DFT results

Hf1 Nb1 Ti1 in C2/m, No. 12 by r²SCAN => ratio of absorption cross-section to particle volume for a small sphere suspended in water at wavelengths of 400 to 700 nm 13 μm²/μm³, ratio of absorption cross-section to particle volume for a small sphere suspended in water at wavelengths of 700 to 1350 nm 4.7 μm²/μm³